Computed values

PBE predicts that HfCr4C5 (space group R-3m, #166) (remark: another spin order may be lower) has a total magnetic moment of 6.17 μB per formula unit.

r2SCAN gives Fe5Co4Ga (space group P63/mmc) a total magnetic moment of 19.83 μB per formula unit.

AM05 predicts that Ca2FeWO6 (space group Fm-3m, #225) (remark: doubtful: the run may have ended in a false, metastable or unconverged electronic or spin state; another spin order may be lower) has a total magnetic moment of 1.96 μB per formula unit.

r2SCAN+rVV10 gives La2NiTiO6 (space group P21/c) (remark: other calculations of this phase find no net moment) a total magnetic moment of 2.0 μB per formula unit.

r2SCAN+U predicts that Co2GeO5 (space group P-1, #2) has a total magnetic moment of 0.00 μB per formula unit.

vdW-DF-cx gives Cs2KTiF6 (space group Fm-3m, #225) a total magnetic moment of 1.0 μB per formula unit.

WC predicts that FePt5 (space group P-3m1, #164) (remark: another spin order may be lower) has a total magnetic moment of 3.56 μB per formula unit.

r2SCAN+U+rVV10 gives Cs3SrMn2Br9 (space group P-3m1, #164) a total magnetic moment of 0.00 μB per formula unit.

PBE gives Hf2PdSi (space group Amm2, #38) a total magnetic moment of 0.00 μB per formula unit.

r2SCAN gives Ni2MnSb (space group Pm-3m, #221) (remark: another spin order may be lower) a total magnetic moment of 4.44 μB per formula unit.

PBEsol+SOC predicts that LiSmPd2P2 (space group P-3m1) (remark: another spin order may be lower) has a total magnetic moment of 5.47 μB per formula unit.

PBEsol gives Rh5Mn (space group P-3m1, #164) (remark: another spin order may be lower) a total magnetic moment of 1.11 μB per formula unit.

PBE gives LiLaGe (space group P63mc, #186) a total magnetic moment of 0.00 μB per formula unit.

r2SCAN+U gives CsCe2Br6 (space group P-31m, #162) a total magnetic moment of 3.00 μB per formula unit.

r2SCAN predicts that sapphire (alumina) has a total magnetic moment of 0.00 μB per formula unit.

r2SCAN gives La5Zr3N8 (space group R-3m) a total magnetic moment of 0.00 μB per formula unit.

r2SCAN gives NiPt (space group R-3m, #166) a total magnetic moment of 1.1 μB per formula unit.

TASK predicts that FeCo2Ga (space group Fm-3m, #225) has a total magnetic moment of 5.60 μB per formula unit.

LDA predicts that Fe2CoNi (space group Pmmm, #47) has a total magnetic moment of 4.95 μB per formula unit.

HSE06 gives Sr2RuCuO6 (space group R3, #146) (remark: doubtful; another spin order may be lower) a total magnetic moment of 1.0 μB per formula unit.

OFR2 gives MnPd (space group P4/mmm) (remark: not the ground state) a total magnetic moment of 4.46 μB per formula unit.

r2SCAN predicts that V2IrBe3 (space group R-3m) has a total magnetic moment of 0.00 μB per formula unit.

r2SCAN predicts that InGeSiAs (space group Cc) has a total magnetic moment of 0.00 μB per formula unit.

HSE06 gives terbium(III) oxide (space group P-3m1, #164) (remark: other calculations of this phase find no net moment) a total magnetic moment of 12.0 μB per formula unit.